Computed values

Calculations on Ni5Si11 (space group Im-3m, #229) (nonmagnetic calculation) with r2SCAN yield a ΔH_f of -0.3 eV atom⁻¹.

Calculations on LaNiIr (space group Imma, #74) with r2SCAN yield a wavelength of the reflectance dip of 470 nm and a R at the reflectance dip of 49 %.

With r2SCAN, we obtain for Ni3Ir2 (space group R-3m, #166) a spectral reflectance R(λ) at 450 nm of 71 %, a spectral reflectance R(λ) at 550 nm of 69 %, a spectral reflectance R(λ) at 633 nm of 71 % and a spectral reflectance R(λ) at 650 nm of 71 %.

With r2SCAN, we obtain for the (01-15) surface of Nb15Al3Sn2 (space group R32) a surface energy of 2.1 J/m².

With r²SCAN+rVV10 with HSE06 band edges, we obtain for the point defect F_S in Cu2MgSiTe3S (space group Cm, #8) a (+1/−1) level relative to the valence band maximum of 0.79 eV and a (+1/−1) level's depth below the conduction band minimum of 0.93 eV.

With r²SCAN+SOC, we obtain for tungstenite (tungsten disulfide) (space group P6_3/mmc, #194) (remark: The undoped crystal's own electrons and holes change the coefficient by 10 μV/K or more up to 10¹⁸ per cm³ at 900 K, and the second set's often at heavier doping and lower temperature too. Those values hang on the gap, and on giving electrons and holes the same relaxation time. r2SCAN usually makes a gap too narrow. HSE06 gives these bands a gap of 1.51 eV) an intrinsic thermopower at 900 K of -69 μV K⁻¹.

With r2SCAN, we obtain for GdVO4 (space group I41/amd) a ΔH_f of -3.3 eV atom⁻¹.

With r2SCAN, we obtain for Ba2ScIrO6 (space group Fm-3m, #225) an incompressibility of 164 GPa.

With r²SCAN+rVV10 with HSE06 band edges, we obtain for interstitial Te in BaMgTe2 (space group Pnma) (in the growth that favours it most) (remark: further charges may be stable) a formation energy at the VBM for charge state 0 of 1.15 eV, a formation energy at the VBM for charge state -1 of 2.77 eV and a formation energy at the VBM for charge state -2 of 4.47 eV.

Calculations on Nb3WTe7Se (space group R3m, #160) with r²SCAN+rVV10 yield a W-site V_zz of -21.0 ×10²¹ V/m², a η of the EFG at W of 0.00, a Se-site V_zz of -8.55 ×10²¹ V/m² and a η of the EFG at Se of 0.00.

Calculations on Sc4Mn2Cu3C3 (space group C2/c) with r2SCAN yield a theoretical E_gap of 0.0 eV.

Calculations on SrAu11Ge (space group C2/m, #12) with r2SCAN yield a 4d-projected local density of states at the Fermi level per eV per strontium atom of 0.30, a 5d-projected local density of states at the Fermi level per eV per gold atom of 0.080, a 4s-projected local density of states at the Fermi level per eV per germanium atom of 0.095 and a 4p-projected local density of states at the Fermi level per eV per germanium atom of 0.46.

With r²SCAN+rVV10, we obtain for Fe(110) on a Fe2P-type Pd2Si(10−11) substrate an interface separation energy of 3.49 J/m², a work of adhesion (capped at twice the metal surface energy) of 3.49 J/m², a contact angle of 77 deg and an equilibrium interface separation d_eq of 1.87 Å.

Calculations on Ti3IrNi3Si5 (space group R3m) (+2% biaxial strain in the (0001) plane, other dimensions held) with PET-OMat-S (machine-learned potential) yield a strain energy per atom of 11.18 meV/atom and an average of the two in-plane principal stresses (tension taken as positive) of 5.769 GPa.

Calculations on CrMoF7 (space group P-1, #2) with r²SCAN+U+rVV10 yield a ρ of 4.18 g/cm3.

Calculations on TiWN (space group P31m, #157) with MACE-MPA-0 (machine-learned potential) yield a ΔH_f of -0.8 eV atom⁻¹.

With r2SCAN, we obtain for Sr2Ga7Sn (space group P-4m2, #115) a theoretical E_gap of 0.0 eV.

Calculations on Rb2MnGeBr6 (space group Fm-3m) with r²SCAN+U+rVV10 yield a Br-site V_zz of 24.8 ×10²¹ V/m², a η of the EFG at Br of 0.00, a modulus of the bromine nuclear quadrupole coupling e²Qq/h of 185 MHz and a highest zero-field quadrupole resonance frequency of the Br nuclei of 92.7 MHz.

Calculations on BaCaPtGa (space group Amm2, #38) with r2SCAN yield a real part of the dielectric constant at a wavelength of 633 nm of -2.1 and an Im(ε) at 633 nm of 14.

Calculations on KPd2F5 (space group Pnma, #62) with r2SCAN yield a K-site V_zz of -1.51 ×10²¹ V/m², a η of the EFG at K of 0.10, a modulus of the potassium nuclear quadrupole coupling e²Qq/h of 2.20 MHz and a highest zero-field quadrupole resonance frequency of the K nuclei of 1.10 MHz.

With r2SCAN, we obtain for La2RhPd3Ga4 (space group P-4m2, #115) an incompressibility of 112 GPa.

With r2SCAN, we obtain for MgHgO2 (space group C2/c) (at 600 K) a cutoff frequency for 50% of the phonon heat transport of 70 cm-1 and a cutoff frequency for 90% of the phonon heat transport of 212 cm-1.

Calculations on InN(0001)A/Ge2Sb2Te5(0001) with r²SCAN+rVV10 with HSE06 band edges yield a valence band offset (InN relative to Ge2Sb2Te5) of -1.43 eV and a conduction band offset (InN relative to Ge2Sb2Te5) of -1.08 eV.

With r2SCAN, we obtain for Sc2TiS4 (space group C2/m, #12) an effective mass m_n* for electrons 17° away from [10−1] of 1.3 mₑ, a m_e* along b of 1.9 mₑ and an effective mass of conduction electrons along a direction inclined 25° to the reciprocal lattice vector a* of 2.0 mₑ.